Simulation summary

Q: What does r²SCAN+U fit to orders, Monte Carlo give for La₂NiCrO₆ (P2₁/c)?
A: The Curie temperature by the fit to orders is 77 K.

Task: estimate the r²SCAN+U fit to orders, Monte Carlo result for CoWF₆ (R-3) (transition: Curie).
Answer: Curie temperature by the fit to orders 82 K

Task: estimate the r²SCAN+U fit to orders, Monte Carlo result for FeVO3 (R-3) (transition: Curie).
Answer: Curie temperature by the fit to orders 545 K
Experimentally, FeVO3 (phase not stated) has a Curie temperature of 445 K (approximate; small spontaneous net moment vanishes, vibrating coil magnetometer).

Q: What does r²SCAN+U fit to orders, Monte Carlo give for KFe₃SiO₇ (P3) (transition: Curie)?
A: The Curie temperature by the fit to orders is 481 K.